Computed values

Co1 P1 Ru1 (P6̄2m)
functional: r2SCAN+rVV10
formation energy: -0.47 eV atom⁻¹

Cr2 Mn1 Se4 (C2/m)
functional: r²SCAN
net magnetization: 1.57 μ_B/atom

Co3 Cu2 Ni3 (R3̄m), under 20 GPa pressure
functional: PET-OMat-S (machine-learned potential)
volume: 10.2 A^3/atom

hexagonal La2O3 (P-3m1)
functional: r2SCAN+U
density: 6.59 g/cc
measured: density = 6.51 g/cm³ (hexagonal, X-ray)

Cs2 Hg1 O2 (I4/mmm)
functional: GGA-PBEsol
bulk modulus B0: 25 GPa

Ca1 O4 Sb2 (C2/m)
functional: r2SCAN+rVV10
volume: 16.4 A^3/atom

Ca3Pd7B2 (R-3m)
functional: r2SCAN, from the optical spectrum
free-carrier plasma frequency ωp: 3.05 eV

N1 Zr1(101̄0) (P6₃/mmc), 13.8 Å slab
functional: rev-vdW-DF2
remark: doubtful: it includes the strain energy of another functional's geometry
surface formation energy: 2.42 J m⁻²